Calculated properties

At the PBEsol level, HfTiCoIn (P4mm) (+1% uniaxial strain along [110]) shows a volume of 17 Å³ per atom.

At the r2SCAN level, GaSi4As (Imm2) shows a density of 3.39 g/cm³, an energy above competing phases of 63 meV/atom and a cohesive energy of 4.15 eV/atom.

According to r2SCAN+rVV10 with HSE06 band edges, Se vacancy in BiAl2Se4 (P4/nnc) (in the growth that favours it most) has a formation energy with Fermi level in mid gap of 2.35 eV.

At the PBEsol level, Hf₂ZrWN₄ (Pmm2) shows a resistivity at 300 K of 35 μΩ cm.

According to r2SCAN+SOC, SrCaMgSe₃ (C2/c) has a formation energy of -2.0 eV per atom.

According to r2SCAN, CaPd3O4 (Pm-3n) has a mean Bader charge (Ca) of 1.59 e, a mean Bader charge (Pd) of 0.83 e and a mean Bader charge (O) of -1.02 e.

According to r2SCAN, dimanganese phosphide (Mn₂P) (P4/nmm) (on the lattice of Mn2As) has a net magnetic moment of 2.5 μB per atom.

At the HSE06 level, NaYbFeO₃ (C2/m) shows a sizes of the largest moments within atomic spheres (Fe) of 3.40 μB, a sizes of the largest moments within atomic spheres (Yb) of 0.98 μB and a sizes of the largest moments within atomic spheres (O) of 0.11 μB.

According to r2SCAN0, Ba₂B₁₀O₁₇ (P-1) (on the r2SCAN structure) has a calculated band gap of 8.7 eV.

At the r2SCAN level, TiFeB (P-62m) shows a shear modulus of 198.9 GPa and a Young's modulus of 474 GPa.

According to r2SCAN+rVV10 with HSE06 band edges, a P vacancy defect (Vac_P) in Sr₂ZnP₂ (Cmc2₁) (site 4a at 0 0.44 0.8) (remark: further charges may be stable) has a zero phonon line (electron capture at charge +2) of 0.97 eV, a relaxation energy (electron capture at charge +2) of 0.28 eV, a mean phonon energy (electron capture at charge +2) of 20 meV, a lower bound on the Huang Rhys factor (electron capture at charge +2) of 14.2, a classical barrier to nonradiative capture (electron capture at charge +2) of 0.43 eV and an emission peak if radiative (electron capture at charge +2) of 0.69 eV.

According to r2SCAN+U, Ca2CrWO6 (P-1) has a mean Bader basin volume (Ca) of 11.6 Å³, a mean Bader basin volume (Cr) of 7.5 Å³, a mean Bader basin volume (W) of 9.4 Å³ and a mean Bader basin volume (O) of 12.4 Å³.

At the optB88-vdW level, Hg4Cu (I4/mmm) (remark: doubtful: it relaxed to a cell whose proportions differ from the given one's by over 8%) shows a volume of 21 Å³ per atom.

At the PBEsol level, scandium monotelluride (ScTe) (P6₃/mmc) (-0.8% biaxial strain in the (0001) plane) shows a lowest optical phonon at the zone centre (negative if imaginary) of 77.04 cm⁻¹.

According to PBEsol, ZrTi2Pt3Si3 (P3m1) (-2% biaxial strain in the (0001) plane) has a hole mass (harmonic mean over directions) of 0.674 m_e, an energy relative to the unstrained cell of 14.16 meV/atom and a mean in-plane stress, positive in tension of -6.554 GPa.

According to r2SCAN + SOC, holes in CaPdTe (P63/mmc) (remark: The undoped crystal's own electrons and holes change the coefficient by 10 μV/K or more up to 10¹⁸ per cm³ at 300 K, up to 10¹⁹ at 600 K and up to 10²⁰ at 900 K, and the second set's often at heavier doping and lower temperature too. Those values hang on the gap, and on giving electrons and holes the same relaxation time. r2SCAN usually makes a gap too narrow. HSE06 gives these bands a gap of 0.14 eV) has a Seebeck coefficient at 900 K (doping 1e+18 per cm³) of 54 μV/K, a Seebeck coefficient at 900 K (doping 1e+19 per cm³) of 80 μV/K and a Seebeck coefficient at 900 K (doping 1e+20 per cm³) of 128 μV/K.